Calculations on Ni₃CuGe in Cmcm with DFT (r2SCAN) yield a formation energy of -0.12 eV per atom. Calculations on p-type transport in K₂CN₂ in C2/m with r2SCAN + spin-orbit coupling yield a Seebeck coefficient at 300 K (doping 1e+18 per cm³) of 753 μV/K, a Seebeck coefficient at 300 K (doping 1e+19 per cm³) of 555 μV/K, a Seebeck coefficient at 300 K (doping 1e+20 per cm³) of 357 μV/K and a Seebeck coefficient at 300 K (doping 1e+21 per cm³) of 167 μV/K. Calculations on CoIr₅ in P6̄2m with DFT (r2SCAN) yield a nearest neighbours (Co–Ir) of 2.67 Å and a nearest neighbours (Ir–Ir) of 2.67 Å. With DFT (r2SCAN), we obtain for the (011̄5) facet of HfTi₂N₂ in R3̄m a work function of 3.26 eV. With DFT (r2SCAN), we obtain for La₂Pt₄AgSi₃ in P4̄m2 an electrons per atom (filled shells, Ag 4d) of 9.7, a band centre from the Fermi level (filled shells, Ag 4d) of -5.14 eV, an electrons per atom (filled shells, Si 3p) of 2.8 and a band centre from the Fermi level (filled shells, Si 3p) of -3.78 eV. With DFT (r2SCAN), we obtain for Ca₃ZnO in Cmcm a density of 2.95 g/cm³, an energy above competing phases of 141 meV/atom, a cohesive energy of 3.36 eV/atom and a states at Fermi level of 0.37 per eV per atom. With PET-OMAD-S+D3(BJ) (machine-learned potential), we obtain for an atomically thin sheet of CdClI in P2₁/m (2-layer slab) a cleavage energy of 0.31 J/m². With DFT (r2SCAN), we obtain for Dy3GaO6 in Cmc21 (remark: signs depend on the cell's orientation) an ions' part of the Pockels coefficient (r33) of 1.47 pm/V, an ions' part of the Pockels coefficient (r23) of -0.80 pm/V, an ions' part of the Pockels coefficient (r51) of -0.67 pm/V, an ions' part of the Pockels coefficient (r13) of -0.47 pm/V and an ions' part of the Pockels coefficient (r42) of -0.44 pm/V. Calculations on CsRbMgSn in Amm2 with DFT (r2SCAN) yield an energy above hull of 6 meV/atom, a cohesive energy of 1.84 eV/atom, a density of 3.27 g/cm³ and a formation energy with spin-orbit coupling of -0.238 eV/atom. With r2SCAN+U+rVV10, we obtain for Rb2AgMoBr6 in R-3m a volume of 31.5 Å³ per atom. Calculations on NiZrF₆ in R3̄ with SevenNet-l3i5 (machine-learned potential) (remark: doubtful; without LO-TO splitting) yield a highest zone-center phonon of 622 cm⁻¹. With PET-OMat-S+D3(BJ) (machine-learned potential), we obtain for Mg₃Hg₃Se₅Te in P3m1 a formation energy of -0.64 eV per atom. With DFT (PBEsol), we obtain for In₃Al₂P₂As₃ in R3m (+1% biaxial strain in (0001), no Poisson relaxation) a lowest optical phonon at the zone centre (negative if imaginary) of 35.60 cm⁻¹. Calculations on KCrF₂Cl₂ in P4/mmm with DFT (PBEsol) (remark: not the ground state) yield a volume of 19.4 Å³ per atom. With r2SCAN+U, we obtain for CoTiTaO₆ in P4₂nm a mean Bader basin volume (Co) of 7.3 Å³, a mean Bader basin volume (Ti) of 6.8 Å³, a mean Bader basin volume (Ta) of 8.9 Å³ and a mean Bader basin volume (O) of 11.7 Å³. With DFT (r2SCAN), we obtain for Si at infinite dilution in Ta₄AlC₃ MAX phase (remark: it replaces Al; with a chemical potential of -0.16 eV for the replaced atom) a heat of solution from its element of 0.52 eV. With DFT (r2SCAN), we obtain for Zn₆Ge₅SiAs₁₂ in C2 a shear modulus of 45 GPa and a Young's modulus of 111 GPa. With DFT (r2SCAN), we obtain for FeZn₂ in I4/mmm a volume of 13.1 Å³ per atom. With hybrid DFT (HSE06), we obtain for CaCoS₂O₈ in C2/m a formation energy of -1.91 eV per atom. Calculations on Ga₂CrSbO₈ in Cmmm with r2SCAN+U yield a bulk over shear modulus of 1.97, a longitudinal sound speed of 7.86 km/s, a transverse sound speed of 4.33 km/s, a mean sound speed of 4.82 km/s, a Debye temperature of 663 K and a minimum lattice thermal conductivity of 2.0 W/(m K). Calculations on 1L-GaSe/1L-MoSe₂ with r2SCAN+rVV10 with HSE06 band edges (remark: this method failed a lab check: barrier for holes) yield a hole barrier from the lower sheet into the upper of 0.723 eV. Calculations on neutral antisite indium on the selenium sublattice (3-fold site) in YInSe₂ in R3m (calculated in a cell of 28 atoms) with DFT (LDA) (remark: doubtful: the moment doesn't fit the electron count, so bands are partly filled on this k-mesh) yield a net spin moment of the cell of 0.508 μB and a largest spin moment on one atom of 0.101 μB. With DFT (r2SCAN), we obtain for the zirconium-nitrogen pair (Zr_Sc–N_O) in C-type Sc₂O₃ (remark: N_O–Zr_Sc(+5) has rearranged away from the named sites; N_O–Zr_Sc(+5) may not be converged) a metastable transition level above valence band (+5/+4) of 0.40 eV. Calculations on Sr₂YTaO₆ in P2₁/c with DFT (r2SCAN) yield a vibrational free energy (50 K) of 56 meV/atom, a vibrational free energy (100 K) of 53 meV/atom, a vibrational free energy (200 K) of 42 meV/atom, a vibrational free energy (298 K) of 21 meV/atom, a vibrational free energy (600 K) of -79 meV/atom and a vibrational free energy (1000 K) of -269 meV/atom.